Formula  Symmetry  Theory  Result
InGa3N4  P-43m, cubic  PET-OMat-S (machine-learned potential)  unit-cell volume (8 atoms) 102.2 Å³
InBr  Cmcm  PET-OMAD-S (machine-learned potential)  unit-cell volume (8 atoms) 242.8 Å³; volume per atom 30.36 Å³
InGaS3  P6_3/mmc, hexagonal  DFT (LDA)  unit-cell volume 205.6 Å³; number of atoms in the cell 10
Zn2TeSe  P-4m2, tetragonal  Stillinger-Weber (force field)  unit-cell volume (4 atoms) 102.6 Å³